Computed values

LDA gives AlAs₂N₂Sb₃ in P3m1, #156 a unit cell volume (8 atoms) of 174.2 Å³.